| Compound | Space group | Case | Method | Remark | Spectral width of the emission at T = 300 K (e⁻ capture, initial q = +2) [eV] |
|---|---|---|---|---|---|
| ordered MgTe0.5Se0.5 | I-42d, #122 | vacant Se site (VSe) | r²SCAN+rVV10 with HSE06 band edges | further charges may be stable | 0.54 |